With r2SCAN+rVV10, we obtain for LaRhBe4Si2 in P4/mmm a total spin moment of 0.00 μB/formula unit.

Calculations on MnFe3Ni8 in Fmmm with DFT (PBEsol) (remark: another spin order may be lower) yield a total magnetization of 15.82 μB per formula unit.

With r2SCAN meta-GGA, we obtain for tetragonal Pd9CrSc2 in P4/mmm (remark: other calculations of this phase find no net moment) a total spin moment per formula unit of 3.08 μB.

With DFT (PBE), we obtain for cubic ThAs in Fm-3m a magnetic moment of 0.00 μB per formula unit.

Calculations on tetragonal In5IrSr in P4/mmm with r2SCAN meta-GGA yield a net moment per formula unit of 0.00 μB.

Calculations on cubic Rh4MnMgO8 in F-43m with r2SCAN meta-GGA (remark: another spin order may be lower) yield a net magnetic moment of 5.00 μB per formula unit.

Calculations on monoclinic EuK2GeSe5 in P2_1/c with PBE0 yield a net magnetic moment of 7.00 μB per formula unit.

With r2SCAN meta-GGA, we obtain for Ca2Fe2O7 in Fd-3m a total magnetization of 5.96 μB per formula unit.

With r2SCAN meta-GGA, we obtain for Ti2Mn4Al3 in I4/mmm a magnetic moment per formula unit of 0.00 μB.

Calculations on trigonal Ni2MnO6 in P-31m with MGGAC yield a net magnetic moment of 3.00 μB/formula unit.

With r2SCAN+U, we obtain for orthorhombic Rh2PtCoO6 in Cmmm a total magnetic moment of 1.38 μB/formula unit.

With r2SCAN meta-GGA, we obtain for trigonal Ag2ThAs2 in P-3m1 a total magnetic moment of 0.00 μB/formula unit.